Simulation summary

## Pt8Sn in I4/mmm
PET-OMat-S (machine-learned potential) results
unit cell volume (18 atoms): 288.8 Å³

## monoclinic ordered In0.5Al0.5As0.5Sb0.5 in P2_1/m
GGA-PBEsol results
unit cell volume (8 atoms): 187.7 Å³

## orthorhombic La2Al3Sn in Pmm2
r²SCAN+D3(BJ) results
unit cell volume (6 atoms): 155.0 Å³

## cubic IrRhZnAl in F-43m
DFT-LDA results
unit cell volume (16 atoms): 207.6 Å³